Computed values

According to AM05, Sc2Al in P63/mmc has a unit cell volume (6 atoms) of 124.9 Å³.